First-principles data

Crystal	Symmetry	Theory	Remark	Energy of mixing from SrCu2Si2 and LaCu2Si2 in the I4/mmm structure [meV/atom]
orthorhombic SrLaCu₄Si₄	Cmmm	DFT (LDA)	doubtful	1.281